Calculated properties

We ran HSE06 on SrNiZnGe2 [#107] and found that its cell volume (10 atoms) is 191.6 Å³ and its volume per atom is 19.16 Å³.
We ran r2SCAN on Ca3AlAs3 [#62] and found that its cell volume is 688.5 Å³ and its number of atoms in the cell is 28.
When CuAu-ordered InGaP2 [P-4m2] is calculated with PET-OMAD-S+D3(BJ) (machine-learned potential), the cell volume is 88.15 Å³, the number of formula units Z is 1 and the volume per atom is 22.04 Å³.
We ran r2SCAN on Ce3PuO8 [#65] and found that its cell volume (24 atoms) is 319.9 Å³.
When Ca2Pt7InP3 [#119] is calculated with r2SCAN, the cell volume (Z = 2) is 445.9 Å³ and the volume per atom is 17.15 Å³.
We ran PBE on omega-phase Ti and found that its cell volume (3 atoms) is 51.32 Å³.
When Mo2COS [Cmcm] is calculated with r2SCAN, the cell volume is 274.8 Å³ and the number of atoms in the cell is 20.
When V10CrMo [#12] is calculated with r2SCAN, the cell volume is 318.4 Å³ and the number of atoms in the cell is 24.
We ran HSE06+D3 on Bi2Te2S [#160] and found that its cell volume (hexagonal axes, Z = 3) is 448.4 Å³.
We ran r2SCAN+U on LiNiF4 [#109] and found that its cell volume is 244.1 Å³ and its number of formula units Z is 4.
When beta-Ga2O3 is calculated with r2SCAN, the cell volume (Z = 4) is 210.0 Å³.
When SrAgLiGe2 [#119] is calculated with optPBE-vdW, the cell volume is 217.9 Å³, the number of formula units Z is 2 and the volume per atom is 21.79 Å³.
When PdPt2Ni4 [#12] is calculated with PET-OMat-S (machine-learned potential), the cell volume (14 atoms) is 181.2 Å³.
We ran r2SCAN+rVV10 on Rb4SrBr6 [#167] and found that its cell volume (hexagonal axes) is 2494 Å³, its number of formula units Z is 6 and its volume per atom is 37.79 Å³.
When BaYCu2O5 [#123] is calculated with PET-OMAD-S (machine-learned potential), the cell volume (Z = 1) is 109.1 Å³.
We ran r2SCAN on Ca3Ag4Zn2 [#12] and found that its cell volume is 408.2 Å³ and its number of atoms in the cell is 18.